Computed values

DFT (PBEsol) run on ScTaO4 (Cmmm), +1% uniaxial deformation along [010] finished: longest Sc bond length in the first coordination shell = 2.171 Å, mean ε_trans = -0.119 %